First-principles data

Task: estimate the GGA-PBEsol result for the Mn-Fe compound MnFe$_2$ [C2/m] (remark: doubtful).
Answer: unit cell volume (Z = 2) 62.26 Å³

Q: What does r²SCAN give for the Sr-Au-Be compound SrAu$_3$Be [P4/nmm]?
A: The unit cell volume is 200.3 Å³ and the number of atoms in the cell is 10.

Task: estimate the EAM (force field) result for Ta3Cu5 [P4/mmm].
Answer: volume of the conventional unit cell (Z = 1) 108.7 Å³

Task: estimate the PBE+D3 result for beta1-Ni$_3$Si.
Answer: volume of the unit cell 41.60 Å³ and number of formula units Z 1

Task: estimate the SevenNet-0 (machine-learned potential) result for CdRhF6 [R-3].
Answer: cell volume V (hexagonal axes, 24 atoms) 353.1 Å³ and volume per atom 14.71 Å³

Q: What does HSE06 give for the Ta-Cr-Mo compound Ta$_5$Cr$_4$Mo [P4/mmm]?
A: The volume of the conventional unit cell (Z = 1) is 149.5 Å³.

Task: estimate the SevenNet-0 (machine-learned potential) result for Hf4CP [I41md].
Answer: unit cell volume (24 atoms) 461.2 Å³ and volume per atom 19.22 Å³

Task: estimate the PBE+D3(BJ) result for Si$_2$CSn [Pmn2$_1$].
Answer: unit cell volume (Z = 2) 142.7 Å³